(110) AlZnRhIr surface (space group F-43m, no. 216), 4.2 Å slab
functional: PBEsol+DMFT
largest long-lived d-shell local moment in the paramagnetic state: 0.129 μ_B
largest instantaneous d-electron local moment: 1.115 μ_B
effective mass enhancement: 1.099

Ni<sub>3</sub>Pt<sub>2</sub>Co<sub>2</sub> (space group R-3m, no. 166), under uniaxial strain of -3.6% in the [1-100] direction
functional: PBEsol+DMFT
largest long-lived d-shell local moment in the paramagnetic state: 1.387 μ_B
largest instantaneous d-electron local moment: 1.827 μ_B
effective mass enhancement: 2.997

Cr3Rh7 (space group C2/m)
functional: PBEsol+DMFT
remark: not the ground state
largest long-lived d-shell local moment in the paramagnetic state: 2.369 μ_B
largest instantaneous d-electron local moment: 3.036 μ_B

Pb<sub>4</sub>VTaNb<sub>2</sub>Sb<sub>4</sub> (space group I4mm, no. 107)
functional: PBEsol+DMFT
largest long-lived d-shell local moment in the paramagnetic state: 2.286 μ_B
largest instantaneous d-electron local moment: 2.830 μ_B

MnYCsBr<sub>6</sub> (space group P312, no. 149)
functional: PBEsol+DMFT
largest long-lived d-shell local moment in the paramagnetic state: 4.879 μ_B
largest instantaneous d-electron local moment: 4.891 μ_B

Mn3NbZn8 (space group P3m1), at 10 GPa
functional: PBEsol+DMFT
largest long-lived d-shell local moment in the paramagnetic state: 3.397 μ_B
largest instantaneous d-electron local moment: 3.543 μ_B

Ir<sub>6</sub>TiZr (space group Fm-3m, no. 225), superlattice with a 1 + 1 repeat
functional: PBEsol+DMFT
largest long-lived d-shell local moment in the paramagnetic state: 0.021 μ_B
largest instantaneous d-electron local moment: 1.562 μ_B
effective mass enhancement: 1.008

(110) Pd<sub>4</sub>Cr surface (space group I4/m, no. 87), 4.3 Å slab
functional: PBEsol+DMFT
remark: not the ground state
largest long-lived d-shell local moment in the paramagnetic state: 4.323 μ_B
largest instantaneous d-electron local moment: 4.412 μ_B

PdPtFe<sub>2</sub> (space group P4/mmm, no. 123)
functional: PBEsol+DMFT
largest long-lived d-shell local moment in the paramagnetic state: 2.739 μ_B
largest instantaneous d-electron local moment: 2.909 μ_B

MnSn4Te5 (space group I4)
functional: PBEsol+DMFT
largest long-lived d-shell local moment in the paramagnetic state: 4.821 μ_B
largest instantaneous d-electron local moment: 4.841 μ_B

VRu3 (space group Pm-3m)
functional: PBEsol+DMFT
largest long-lived d-shell local moment in the paramagnetic state: 0.142 μ_B
largest instantaneous d-electron local moment: 1.834 μ_B
effective mass enhancement: 1.226

CoCuF4 (space group Cmmm), 1 + 1 superlattice
functional: PBEsol+DMFT
largest long-lived d-shell local moment in the paramagnetic state: 2.919 μ_B
largest instantaneous d-electron local moment: 2.933 μ_B

V5Ru4Co (space group P4/mmm), -0.75% biaxial strain in the (001) plane
functional: PBEsol+DMFT
largest long-lived d-shell local moment in the paramagnetic state: 0.917 μ_B
largest instantaneous d-electron local moment: 1.930 μ_B
effective mass enhancement: 1.803

Al<sub>2</sub>Fe<sub>3</sub>V<sub>3</sub> (space group R3m, no. 160), neutral Va<sub>Fe</sub> (site 3 of 3), cell size N<sub>atoms</sub> = 32
functional: PBEsol+DMFT
largest long-lived d-shell local moment in the paramagnetic state: 1.551 μ_B
largest instantaneous d-electron local moment: 2.333 μ_B

V<sub>5</sub>S<sub>8</sub> (space group C2/m, no. 12), biaxially strained by +1.5% in the (100) plane
functional: PBEsol+DMFT
largest long-lived d-shell local moment in the paramagnetic state: 2.120 μ_B
largest instantaneous d-electron local moment: 2.501 μ_B
effective mass enhancement: 2.449

D019 PtCo<sub>3</sub> (space group P6<sub>3</sub>/mmc, no. 194)
functional: PBEsol+DMFT
largest long-lived d-shell local moment in the paramagnetic state: 0.979 μ_B
largest instantaneous d-electron local moment: 1.695 μ_B
effective mass enhancement: 2.417

InCr<sub>2</sub>Hf (space group P4/mmm, no. 123)
functional: PBEsol+DMFT
remark: not the ground state
largest long-lived d-shell local moment in the paramagnetic state: 2.816 μ_B
largest instantaneous d-electron local moment: 3.265 μ_B

Sn<sub>2</sub>TiVC<sub>4</sub> (space group P3m1, no. 156)
functional: PBEsol+DMFT
largest long-lived d-shell local moment in the paramagnetic state: 0.287 μ_B
largest instantaneous d-electron local moment: 1.719 μ_B
effective mass enhancement: 1.205

Pd4Au2Ag3 (space group C2/m)
functional: PBEsol+DMFT
largest long-lived d-shell local moment in the paramagnetic state: 0.015 μ_B
largest instantaneous d-electron local moment: 0.598 μ_B
effective mass enhancement: 1.028

IrMn<sub>3</sub>Nb<sub>2</sub> (space group P6<sub>3</sub>/mmc, no. 194)
functional: PBEsol+DMFT
largest long-lived d-shell local moment in the paramagnetic state: 0.387 μ_B
largest instantaneous d-electron local moment: 2.063 μ_B

NbVI6 (space group P-31m)
functional: PBEsol+DMFT
largest long-lived d-shell local moment in the paramagnetic state: 2.855 μ_B
largest instantaneous d-electron local moment: 3.051 μ_B

CoTaP (space group Pnma, no. 62)
functional: PBEsol+DMFT
largest long-lived d-shell local moment in the paramagnetic state: 0.145 μ_B
largest instantaneous d-electron local moment: 1.365 μ_B
effective mass enhancement: 1.204

wolframite-type MoNiO<sub>4</sub> (space group P2/c, no. 13)
functional: PBEsol+DMFT
largest long-lived d-shell local moment in the paramagnetic state: 1.837 μ_B
largest instantaneous d-electron local moment: 1.887 μ_B

PdNiSrSi (space group R3m, no. 160)
functional: PBEsol+DMFT
largest long-lived d-shell local moment in the paramagnetic state: 0.056 μ_B
largest instantaneous d-electron local moment: 0.935 μ_B
effective mass enhancement: 1.117